Compound	Symmetry	Theory	Result
alpha-NaAsF6	-	DFT (r2SCAN)	cell volume (hexagonal axes, Z = 3) 287.5 Å³
Au8Bi2Sb	C2/m	DFT (PBEsol)	conventional cell volume (Z = 2) 452.3 Å³; volume per atom 20.56 Å³